Crystal	Symmetry	Functional	Remark	Result
SrCaF4	Cmmm, #65	DFT (r2SCAN)	-	ρ 3.203 g/cc; average nearest-neighbour interatomic distance 2.286 Å; length of lattice vector a 7.522 Å; lattice parameter b 7.582 Å; c-axis lattice parameter 3.704 Å; ⟨dNN⟩ (F site, 3-fold coordination) 2.344 Å
SrSnNb4O12	P-1, #2	DFT (r2SCAN)	-	ρ 5.33 g/cc; E_hull (compound itself excluded from the hull) 32 meV/atom; atomization energy per atom 6.43 eV atom⁻¹
amorphous SiZrON (33.8 at.% Si, 4.2 at.% Zr, 34.1 at.% O and 27.9 at.% N)	-	r2SCAN+rVV10	a learned potential made the glass	mass density 3.003 g/cc; Young modulus 134.873 GPa; mean cationic coordination number ⟨CN⟩ 4.167; average nearest-neighbor bond length 1.743 Å; per-atom formation energy -2.070 eV atom⁻¹
Y3Pt2Zn3	P-62m, #189	DFT (r2SCAN)	-	ρ 8.43 g/cc